{"compound": "monoclinic MnZrS4", "space_group": "P2/m", "method": "r2SCAN+rVV10", "Pugh's ductility index (B/G)": 1.51, "longitudinal sound velocity [km s⁻¹]": 4.32, "transverse sound velocity [km s⁻¹]": 2.56, "average sound velocity [km s⁻¹]": 2.84, "characteristic Debye temperature Θ [K]": 309, "κ_L,min [W/m·K]": 0.70}
{"compound": "tetragonal Fe6GaSi", "space_group": "P4/mmm", "method": "r²SCAN", "remark": "metallic, and in good metals electrons carry most of the heat", "Pugh's ductility index (B/G)": 2.37, "longitudinal sound velocity [km s⁻¹]": 5.95, "transverse sound velocity [km s⁻¹]": 3.09, "average sound velocity [km s⁻¹]": 3.46, "characteristic Debye temperature Θ [K]": 452, "κ_L,min [W/m·K]": 1.3}